r2SCAN with HSE06 band edges predicts that S$_{Al}$ in calcium aluminum sulfide CaAl$_4$S$_7$ (Pmn2$_1$) (on the 4b lattice site at 0.12, 0.65, 0.22) (remark: further charges may be stable) has a (+/0) thermodynamic transition level above the valence band edge of 1.56 eV, a (+/0) thermodynamic transition level below the conduction band edge of 2.96 eV, a (0/-) thermodynamic transition level above the valence band edge of 1.70 eV, a (0/-) thermodynamic transition level below the conduction band edge of 2.82 eV, a (-/3-) thermodynamic transition level above the valence band edge of 3.14 eV and a (-/3-) thermodynamic transition level below the conduction band edge of 1.38 eV.
r2SCAN with HSE06 band edges predicts that C$_{O}$ in scandium oxide ScO$_2$ (C2/m) (Wyckoff position 4i (0.4, 0, 0.55)) has a (2+/+) thermodynamic transition level above the valence band edge of 0.95 eV and a (2+/+) thermodynamic transition level below the conduction band edge of 4.36 eV.
DD-RSH-CAM gives P$_{S}$ in scandium sulfide Sc$_2$S$_3$ (P$\bar{1}$) (Wyckoff position 2i (0.01, 0.71, 0.88)) a (+/0) thermodynamic transition level above the valence band edge of 0.88 eV, a (+/0) thermodynamic transition level below the conduction band edge of 1.76 eV, a (0/-) thermodynamic transition level above the valence band edge of 0.98 eV and a (0/-) thermodynamic transition level below the conduction band edge of 1.66 eV.
DFT (r2SCAN) gives the Si$_{Al}$–Be$_{Al}$ pair in wurtzite AlN (remark: at or just beyond a band edge in HSE06) a (0/2-) thermodynamic transition level above the valence band edge of 5.37 eV.
r2SCAN+rVV10 with HSE06 band edges predicts that O$_{P}$ in CdSbP (C2) has a (+/0) thermodynamic transition level above the valence band edge of 0.70 eV and a (+/0) thermodynamic transition level below the conduction band edge of 0.01 eV.
r2SCAN with HSE06 band edges gives F$_{N}$ in Sr$_2$BN$_2$F (Pnma) (crystallographic site 4c, frac. coords. [0.32, 0.25, 0.73]) (remark: further charges may be stable) a (2+/0) thermodynamic transition level above the valence band edge of 0.83 eV and a (2+/0) thermodynamic transition level below the conduction band edge of 2.91 eV.
DD-RSH-CAM predicts that C on O's site in MgS2O7 (P-1) (site 2i at 0.22 0.52 0.86) has a (2+/+) thermodynamic transition level above the valence band edge of 4.11 eV, a (2+/+) thermodynamic transition level below the conduction band edge of 7.33 eV, a (+/0) thermodynamic transition level above the valence band edge of 5.29 eV, a (+/0) thermodynamic transition level below the conduction band edge of 6.15 eV, a (0/-) thermodynamic transition level above the valence band edge of 5.73 eV and a (0/-) thermodynamic transition level below the conduction band edge of 5.72 eV.
r2SCAN with HSE06 band edges gives V$_{Al}$ in defect chalcopyrite ZnAl$_2$Se$_4$ (on the 2b lattice site at 0, 0, 0.5) a (2-/3-) thermodynamic transition level above the valence band edge of 2.31 eV and a (2-/3-) thermodynamic transition level below the conduction band edge of 0.99 eV.
DFT (r2SCAN) predicts that the Re$_{W}$–Cl$_{Se}$ pair in 2H-WSe$_2$ (remark: at or just beyond a band edge in HSE06) has a (0/-) thermodynamic transition level above the valence band edge of 1.25 eV.
hybrid DFT (HSE06) gives O on Se's site in GeIrSe (P21) (site 2a at 0.34 0.26 0.94) (remark: further charges may be stable) a (0/2-) thermodynamic transition level above the valence band edge of 1.22 eV and a (0/2-) thermodynamic transition level below the conduction band edge of 0.13 eV.
hybrid DFT (HSE06) predicts that C on O's site in BaTe4O9 (C2/c) (site 8f at 0.01 0.5 0.06) (remark: further charges may be stable) has a (4+/2+) thermodynamic transition level above the valence band edge of 1.72 eV, a (4+/2+) thermodynamic transition level below the conduction band edge of 2.58 eV, a (2+/0) thermodynamic transition level above the valence band edge of 1.96 eV, a (2+/0) thermodynamic transition level below the conduction band edge of 2.34 eV, a (0/2-) thermodynamic transition level above the valence band edge of 2.53 eV and a (0/2-) thermodynamic transition level below the conduction band edge of 1.77 eV.
r2SCAN with HSE06 band edges predicts that Ni$_{Al}$ in BaAl$_2$O(BO$_3$)$_2$ (R32) has a (+/0) thermodynamic transition level above the valence band edge of 0.79 eV, a (+/0) thermodynamic transition level below the conduction band edge of 5.60 eV, a (0/-) thermodynamic transition level above the valence band edge of 3.03 eV, a (0/-) thermodynamic transition level below the conduction band edge of 3.36 eV and a (-/2-) thermodynamic transition level above the valence band edge of 6.30 eV.
r2SCAN with HSE06 band edges predicts that a substitutional Sm impurity at the Mg site in Mg3WO6 (#148) (remark: further charges may be stable; 4f levels left out) has a (+/0) thermodynamic transition level above the valence band edge of 3.61 eV and a (+/0) thermodynamic transition level below the conduction band edge of 1.20 eV.
r2SCAN with HSE06 band edges predicts that F$_{S}$ in BaAuSF (Cmme) has a (+/0) thermodynamic transition level above the valence band edge of 0.36 eV, a (+/0) thermodynamic transition level below the conduction band edge of 1.99 eV, a (0/-) thermodynamic transition level above the valence band edge of 0.49 eV, a (0/-) thermodynamic transition level below the conduction band edge of 1.87 eV and a (-/3-) thermodynamic transition level above the valence band edge of 2.00 eV.
hybrid DFT (HSE06) gives S$_{P}$ in potassium gold phosphide K$_5$AuP$_2$ (P6$_3$/mmc) a (+/0) thermodynamic transition level above the valence band edge of 1.19 eV and a (+/0) thermodynamic transition level below the conduction band edge of 0.04 eV.
hybrid DFT (HSE06) predicts that Fe$_{i}$ in zinc telluride ZnTe (F$\bar{4}$3m) has a (2+/+) thermodynamic transition level above the valence band edge of 0.33 eV and a (2+/+) thermodynamic transition level below the conduction band edge of 1.99 eV.